Computed values

r2SCAN run on hexagonal DyNi4B (P6/mmm, No. 191) finished: relative increase in electrical resistivity with temperature at 300 K = 0.38 % per K, ρ(77 K) = 2.7 micro-ohm cm, ρ_wire (8 nm, 300 K, best of three axes) = 16 micro-ohm cm, current-weighted electron mean free path at 300 K = 9.3 nm, Drude lifetime τ_D at T = 300 K = 20 fs, Wiedemann–Franz electronic thermal conductivity at 300 K = 40 W m-1 K-1
mBEEF run on hexagonal diplatinum silicide (P-62m, No. 189), +4.5% shear deformation between [1-100] and [11-20] finished: DOS within ~0.2 eV of E_F = 0.199 states/eV per atom
HSE06 run on Y2Ni3Cu (P63/mmc), (10-10) surface, 13.2 Å film finished: vacuum work function = 2.96 eV
optB88-vdW run on monoclinic Ta2Nb2C5 (Cm, No. 8) finished: DOS within ~0.2 eV of E_F = 0.394 states/eV per atom
PET-OMat-S (machine-learned potential) run on monoclinic Li6Ac2AsP3 (Cm, No. 8) finished: bulk modulus B_0 = 52 GPa
r2SCAN+U run on Ce2NCl3 (Ibam), (010) surface, ending in Cl over Ce finished: surface formation energy = 0.30 J/m²
PBEsol run on monoclinic ZrTiSn2S8 (C2/m, No. 12) finished: volume = 22.1 Å^3/atom
r2SCAN+U run on MgSc2V2O8 (C2) finished: number of 3d electrons per scandium atom in filled states = 1.2, Sc 3d-band center vs. VBM (occupied states) = -4.39 eV, number of 3d electrons per vanadium atom in filled states = 2.9, V 3d-band center vs. VBM (occupied states) = -3.87 eV, number of 2p electrons per oxygen atom in filled states = 5.0, O 2p-band center vs. VBM (occupied states) = -3.91 eV
LDA run on trigonal SrMg2AsP (P3m1, No. 156), 1/1 superlattice (remark: doubtful: it includes the strain energy of another functional's geometry) finished: ΔH_f = -1.00 eV atom⁻¹
r2SCAN run on cubic Ca3YAu4 (Im-3m, No. 229) finished: λ at the reflectance dip = 520 nm, dip reflectivity R_dip = 29 %
HSE06 run on tetragonal Hg3ZnS4 (I-42m, No. 121) finished: calculated E_gap = 1.01 eV
r2SCAN+rVV10 run on monoclinic indium trichloride (C2/m, No. 12), T/K = 600 finished: phonon frequency at which cumulative κ_lat reaches 50% of the total = 36 cm^-1, phonon frequency at which cumulative κ_lat reaches 90% of the total = 109 cm^-1